Simulation summary

| Crystal | Space group | Case | Method | Result |
|---|---|---|---|---|
| Y3NiAlS7 | P63 | Cl substituting for S (site 3 of 3), 1 in 14 | r2SCAN0 | theoretical occupied-unoccupied gap 2.515 eV; net magnetic moment of the simulation cell (spin only) 3 Bohr magnetons; largest local magnetic moment (spin contribution) 1.562 Bohr magnetons |
| Al7P5As2 | R3m | point defect V(As)^0 (site 1 of 2), 56-atom cell | HSE | theoretical occupied-unoccupied gap 0.000 eV |
| In3Ga4As7 | R3 | - | optB88-vdW | theoretical occupied-unoccupied gap 0.000 eV |
| InGa4AsSb4 | Cm | neutral Cu interstitial, 30-atom cell | r2SCAN+D4 | theoretical occupied-unoccupied gap 0.000 eV |
| Sc2Pd | Fd-3m | point defect Ag(Pd), 1 in 8 | HSE | theoretical occupied-unoccupied gap 0.000 eV |
| ordered HgS0.25Se0.75 | Pmm2 | point defect P(Se) (site 1 of 2), 1 in 12 | GGA-PBEsol | theoretical occupied-unoccupied gap 0.000 eV |
| antiperovskite Sr3SnO | Pm-3m | point defect Lu(Sr), 8.33% Lu | PBEsol+D3(BJ) | theoretical occupied-unoccupied gap 0.000 eV |
| MoSTe | P-6m2 | point defect Bi(Te), 1 in 8 | HSE06+D3(BJ) | theoretical occupied-unoccupied gap 0.000 eV |